| Formula | Symmetry | Method | Result |
|---|---|---|---|
| Sc2As2Te3 | R-3m | PBE+D3(BJ) | unit cell volume (hexagonal axes) 530.4 Å³; number of formula units Z 3 |
| KHg4Bi2As | P4/mmm | GGA-PBEsol | unit cell volume 235.3 Å³; number of atoms in the cell 8; volume per atom 29.42 Å³ |